Simulation summary

Calculations on tetragonal VNb₃ in P4/mmm, tetragonal with HSE12 yield a unit-cell volume (Z = 1) of 66.83 Å³.

With r2SCAN meta-GGA, we obtain for orthorhombic CsYLuF₇ in Amm2, orthorhombic a unit-cell volume of 345.8 Å³, a number of atoms in the cell of 20 and a volume per atom of 17.29 Å³.

With DFT (PBEsol), we obtain for fcc platinum a unit-cell volume (4 atoms) of 60.06 Å³ and a volume per atom of 15.01 Å³.

Calculations on orthorhombic CuBe₂AlTe₄ in Pmn2₁, orthorhombic with HSE06+D3 yield a unit-cell volume of 379.0 Å³ and a number of atoms in the cell of 16.

Calculations on monoclinic Ca₃MgN in P2₁/m, monoclinic with r2SCAN meta-GGA yield a unit-cell volume of 260.8 Å³ and a number of atoms in the cell of 10.

Calculations on tetragonal Zr₂PdAu₃ in P4mm, tetragonal with r2SCAN+SOC yield a unit-cell volume of 109.4 Å³ and a number of formula units Z of 1.

Calculations on tetragonal MgIr₂O₆ in P4₂/mnm, tetragonal with r2SCAN meta-GGA yield a unit-cell volume (Z = 2) of 189.7 Å³.

With PW91, we obtain for monoclinic Ag₃NbO₄ in C2/c, monoclinic a unit-cell volume of 515.1 Å³ and a number of atoms in the cell of 32.

Calculations on tetragonal Sr₅Au₂Ga in I4/mcm, tetragonal with r2SCAN meta-GGA yield a unit-cell volume (32 atoms) of 1090 Å³ and a volume per atom of 34.05 Å³.

With PET-OMAD-S (machine-learned potential), we obtain for ZrCo2Si2 in Fmmm a unit-cell volume of 262.8 Å³ and a number of atoms in the cell of 20.

Calculations on VAu2 in Cmcm with r2SCAN meta-GGA yield a unit-cell volume of 200.4 Å³ and a number of atoms in the cell of 12.

Calculations on orthorhombic HfZrAu₂Al₂ in Amm2, orthorhombic with MACE-MPA-0 (machine-learned potential) (remark: doubtful: it relaxed to a cell whose proportions differ from the given one's by over 8%) yield a unit-cell volume of 221.6 Å³ and a number of formula units Z of 2.

With r2SCAN+SOC, we obtain for tetragonal MgAu₃ in I4/mmm, tetragonal a unit-cell volume (8 atoms) of 137.1 Å³ and a volume per atom of 17.13 Å³.

With r2SCAN meta-GGA, we obtain for hexagonal HoAgPb in P6₃mc, hexagonal a unit-cell volume (Z = 2) of 146.3 Å³.

Calculations on Hf2Ti2Al3 in P6/mmm with r2SCAN meta-GGA yield a unit-cell volume (7 atoms) of 123.0 Å³.

Calculations on hexagonal InGaS₂ in P6₃mc, hexagonal with DFT-LDA yield a unit-cell volume of 181.8 Å³ and a number of formula units Z of 2.

With PET-OMat-S (machine-learned potential), we obtain for CdHgZnSe3 in Imm2 a unit-cell volume of 335.6 Å³ and a number of formula units Z of 2.

Calculations on orthorhombic In₂Ga₂NSb₃ in Pmm2, orthorhombic with r2SCAN+SOC yield a unit-cell volume (8 atoms) of 209.9 Å³.

Calculations on cubic mercury telluride in F-43m, cubic with rVV10 yield a unit-cell volume of 299.4 Å³ and a number of atoms in the cell of 8.

With DFT (PBEsol), we obtain for tetragonal HfPtPd₂ in P4/mmm, tetragonal a unit-cell volume of 62.36 Å³ and a number of formula units Z of 1.

Calculations on monoclinic Sc₇Hf₁₂TiMo₄N₂₄ in C2, monoclinic with r2SCAN meta-GGA yield a unit-cell volume (96 atoms) of 1073 Å³.

With r2SCAN+rVV10, we obtain for monoclinic SnGeO₂F₄ in C2/m, monoclinic a unit-cell volume of 370.9 Å³ and a number of formula units Z of 4.

With DFT (PBE), we obtain for B2 LiAg a unit-cell volume (2 atoms) of 32.05 Å³.

Calculations on rhombohedral Ba₃Cd₂Sb₂Te₂ in R-3m, rhombohedral with r2SCAN+rVV10 yield a unit-cell volume (hexagonal axes, 27 atoms) of 996.3 Å³.

Calculations on monoclinic NaBa₄B₁₀O₁₈ClF₂ in P2₁/c, monoclinic with r2SCAN meta-GGA yield a unit-cell volume (Z = 2) of 885.6 Å³.

Calculations on monoclinic PdN₆O₁₄ in P2₁/c, monoclinic with r2SCAN+rVV10 yield a unit-cell volume (Z = 2) of 522.5 Å³ and a volume per atom of 12.44 Å³.

Calculations on ScPt2In in P4/mmm with r2SCAN meta-GGA yield a unit-cell volume of 70.59 Å³ and a number of formula units Z of 1.

With DFT (PBEsol), we obtain for orthorhombic Tl₄As₃Bi in Amm2, orthorhombic a unit-cell volume (Z = 2) of 523.4 Å³.

Calculations on rutile hafnium oxide with SevenNet-l3i5 (machine-learned potential) yield a unit-cell volume (Z = 2) of 76.34 Å³.

With r2SCAN meta-GGA, we obtain for orthorhombic Ce₃Tl₅ in Cmcm, orthorhombic a unit-cell volume (Z = 4) of 936.3 Å³.

With r2SCAN meta-GGA, we obtain for tetragonal Na₄UO₅ in I4/m, tetragonal a unit-cell volume of 259.6 Å³, a number of atoms in the cell of 20 and a volume per atom of 12.98 Å³.

With MACE-MPA-0 (machine-learned potential), we obtain for tetragonal silica in I4₁/amd, tetragonal a unit-cell volume of 107.2 Å³ and a number of formula units Z of 4.